Computed values

| Crystal | Functional | Remark | Result |
|---|---|---|---|
| a-Mo–W–Si–B (34 at.% Mo, 16 at.% W, 10 at.% Si and 40 at.% B) | r2SCAN | a learned potential made the glass; not converged | Seebeck coefficient at room temperature -1.0 μV/K |
| cubic Laves phase ZrW2(100)/orthorhombic Sb2S3(100) | r2SCAN+rVV10 | - | minimum atom–atom distance between film and substrate 2.38 angstrom; potential step due to the interface dipole -1.07 eV |